{"compound": "Na8OF3", "space_group": "R-3m, #166", "method": "PBE", "energy of formation [eV/atom]": -1.58}
{"compound": "Ni6CoO8", "space_group": "Immm", "method": "r2SCAN", "energy of formation [eV/atom]": -1.15}
{"compound": "AcPtSi3", "space_group": "I4mm", "method": "PBEsol", "energy of formation [eV/atom]": -0.87}
{"compound": "Ba3Au2O6", "space_group": "Pmmm", "method": "r2SCAN+rVV10", "energy of formation [eV/atom]": -1.88}
{"compound": "Ca2Zn2P2Te", "space_group": "R3m", "method": "r2SCAN+rVV10", "energy of formation [eV/atom]": -0.96}
{"compound": "MgTcP", "space_group": "P4/nmm, #129", "method": "r2SCAN", "energy of formation [eV/atom]": -0.54}
{"compound": "TaNiP", "space_group": "P-62m, #189", "method": "PBE", "energy of formation [eV/atom]": -0.72}
{"compound": "Hg2Cd", "space_group": "I4/mmm, #139", "method": "r2SCAN", "energy of formation [eV/atom]": 0.01}
{"compound": "CsCrSe2", "space_group": "Fd-3m", "method": "PBE", "energy of formation [eV/atom]": -0.61}
{"compound": "Li2HPO4", "space_group": "Pmn21, #31", "method": "PBEsol", "energy of formation [eV/atom]": -2.15}
{"compound": "KAgCdTe2", "space_group": "I-4m2, #119", "method": "PBEsol", "energy of formation [eV/atom]": -0.52}
{"compound": "Nb5C2N3", "space_group": "R-3m, #166", "method": "r2SCAN", "remark": "doubtful: it includes the strain energy of another functional's geometry", "energy of formation [eV/atom]": -0.97}